Simulation summary

Compound, Symmetry, System, Functional, Remark, Result, expt.
InSr, "Fdd2, orthorhombic", p-type carriers, HSE06 with spin–orbit coupling, -, Seebeck coefficient at 900 K and a carrier concentration of 1e+18 cm⁻³ -71 μV K⁻¹; Seebeck coefficient at 900 K and a carrier concentration of 1e+19 cm⁻³ -70 μV K⁻¹; Seebeck coefficient at 900 K and a carrier concentration of 1e+20 cm⁻³ -58 μV K⁻¹; Seebeck coefficient at 900 K and a carrier concentration of 1e+21 cm⁻³ 51 μV K⁻¹, -
Au₃VTi₄, "P4/mmm, tetragonal", -, DFT-r2SCAN, -, ρλ along the worst axis 25.9 ×10⁻¹⁶ Ω m²; transport spin polarization 7 %, -
CdBa₂P₂, "Cmc2₁, orthorhombic", -, r2SCAN+rVV10, -, stiffness matrix element C44 22.3 GPa; stiffness matrix element C55 32.9 GPa; stiffness matrix element C66 32.1 GPa, -
MnP-type NiSi, "Pnma, orthorhombic", dilute point defect B_Si, DFT-r2SCAN, with a chemical potential of -0.31 eV for the replaced atom, impurity solution energy relative to its pure element 1.05 eV, -
La2ScSn2, P4/mbm, -, DFT-r2SCAN, -, number of electrons in occupied 5s states per Sn atom 1.3; EF-referenced center of mass of the occupied Sn 5s partial DOS -7.27 eV; number of electrons in occupied 5p states per Sn atom 3.0; EF-referenced center of mass of the occupied Sn 5p partial DOS -1.98 eV, -
Ga₃In₂As₃S₃, "Pmm2, orthorhombic", temperature: 300 K, r2SCAN+rVV10, -, ω at 50% κph accumulation 47 cm-1; ω at 90% κph accumulation 106 cm-1, -
SnBi₃Ag₃Se₈, "R-3m, rhombohedral", -, r2SCAN+rVV10, -, Im ε_inter at ħω = 0.5 eV 0.00; Im ε_inter at ħω = 0.75 eV 0.17; Im ε_inter at ħω = 1 eV 4.6; Im ε_inter at ħω = 1.25 eV 6.6; Im ε_inter at ħω = 1.5 eV 5.2; Im ε_inter at ħω = 2 eV 16, -
MgNa₂Si₅O₁₂ pyroxene, -, "point defect Va_Si, 2f site at (0.5, 0.85, 0.25), at the chemical potential limit giving the lowest defect formation energy", r2SCAN with HSE06 band edges, -, defect formation energy E^f for a mid-gap Fermi level 4.07 eV, -
BaZnTe2O7, Ama2, -1% biaxial strain in the (001) plane, DFT-HSE06, -, theoretical direct band gap 3.799 eV; E(ε) − E(0) 1.826 meV/atom; mean biaxial stress (tension positive) -2.066 GPa, -
Be₃ZnSe₄, "Pmn2₁, orthorhombic", carriers: holes, "a model fitted to full electron-phonon transport (PBEsol, on bands fitted to HSE06's, with spin-orbit coupling)", -, "optimised power factor S²σ for hole doping (directional mean, model calibrated on full matrix elements) 8.8 μW/(cm K²)", -
PbSr₃SeS₃, "P4/mmm, tetragonal", -, r2SCAN+rVV10, -, modulus of rigidity 33 GPa; modulus of elasticity in tension 82 GPa, -
Cd₂Ge₃O₈, "C2/m, monoclinic", under uniaxial strain of +2.4% in the [100] direction, TASK, -, effective mass of electrons 0.30 m0, -
Mg(Ta₀.₆₄₃Bi₀.₃₅₇)₂O₆, "P4₂/mnm, tetragonal", disordered solid solution, DFT-r2SCAN, -, heat of mixing 14.6 meV/atom; symmetric Margules parameter W 0.285 eV per shared site; density 7.81 g/cm^3; relative volume of mixing ΔV_mix/V_Vegard 0.1 %, -
Pd₃TlO₄, "Fm-3m, cubic", CB electrons, HSE06 with spin–orbit coupling, -, Seebeck coefficient at 300 K and a carrier concentration of 1e+18 cm⁻³ -426 μV K⁻¹; Seebeck coefficient at 300 K and a carrier concentration of 1e+19 cm⁻³ -235 μV K⁻¹; Seebeck coefficient at 300 K and a carrier concentration of 1e+20 cm⁻³ -86 μV K⁻¹; Seebeck coefficient at 300 K and a carrier concentration of 1e+21 cm⁻³ -19 μV K⁻¹, -
SnIn₂CdAs₄, "I-42m, tetragonal", -, SG4, -, formation energy from the elements -0.10 eV/atom, -
AlHfTi₆, "P-6m2, hexagonal", (0001) plane strained biaxially by +1%, r2SCAN+SOC, -, DOS within ~0.2 eV of EF 0.828 states/eV per atom; E(ε) − E(0) 2.522 meV/atom; mean biaxial stress (tension positive) 2.220 GPa, -
Au₃RbCs₂, "P4/mmm, tetragonal", -, DFT-r2SCAN, -, E above hull 13 meV/atom; atomization energy per atom 2.40 eV/atom; density 6.98 g/cm^3; formation energy per atom including spin-orbit coupling -0.279 eV/atom, -
RuSmAsO, "P4/nmm, tetragonal", -, DFT-r2SCAN, -, plasma frequency 2.72 eV; root-mean-square Fermi velocity 4.58 ×10⁵ m/s; product of resistivity and mean free path 31.7 ×10⁻¹⁶ Ω m²; minimum unscreened plasma frequency 0.37 eV; ħω_p (max) 3.32 eV; ρ × λ (best axis) 21.2 ×10⁻¹⁶ Ω m², -
HfS2, R-3m, -, r2SCAN+rVV10, -, cohesive energy with SOC 5.95 eV/atom, -
TiInPbBr₆, "P1, triclinic", -, r2SCAN+U+rVV10, -, distance between the nearest titanium and bromine atoms 2.54 Å; distance between the nearest lead and bromine atoms 2.93 Å; distance between the nearest indium and bromine atoms 3.20 Å, -
Mo₄V₅Ti₂, "C2/m, monoclinic", -, DFT-r2SCAN, -, reflectivity at 450 nm 55 %; reflectivity at 550 nm 59 %; reflectivity at 633 nm 61 %; reflectivity at 650 nm 61 %, -
ZnTe, F-43m, -, "HSE06, on the structure from LAK, of the electrons alone, at long wavelengths", -, refractive index from the HSE06 hybrid functional 2.720; birefringence Δn calculated with HSE06 0.000, refractive index = 2.79 (at 1064 nm)
Ruddlesden-Popper Zr₃Ba₄S₁₀, "I4/mmm, tetragonal", -, r2SCAN+rVV10, -, dν/dP of the highest-wavenumber mode 8.2 cm-1/GPa; Grüneisen parameter γi of the highest-wavenumber mode 1.41; min. Grüneisen γ (modes ≥ 50 cm-1) -0.1; modulus of volume elasticity 70 GPa, -
AlB2-type NbB₂, "P6/mmm, hexagonal", "point defect Br_B, 12.5% Br-doped", PBEsol+DMFT, -, highest long-lived on-site d-electron moment in the paramagnetic (PM) phase 0.106 μ_B; largest instantaneous d-shell magnetic moment 1.700 μ_B, -